Calculated properties

| compound | space group | method | remark | result |
|---|---|---|---|---|
| PdScTeO6 | P42nm | r²SCAN | - | E_coh 4.69 eV/atom; E_form (SOC) -1.639 eV/atom |
| LaPdPtGe2 | C2 | HSE06 | doubtful: it includes the strain energy of another functional's geometry | energy relative to the I-4m2 ordering 0.642 meV atom⁻¹ |